## MgV3Si2O8 (C2/c)
r²SCAN+U results
remark: not an altermagnet
current spin polarization along the optimal direction: 0.00 %
max. AM spin splitting: 0.00 eV
average altermagnetic (AM) splitting of opposite-spin bands: 0.000 eV